DFT results

orthorhombic GeS in Pnma by r2SCAN+D4 => unit cell volume 170.1 Å³, number of atoms in the cell 8, volume per atom 21.26 Å³
rock-salt TiN in Fm-3m by SCAN => conventional cell volume 75.96 Å³, number of formula units Z 4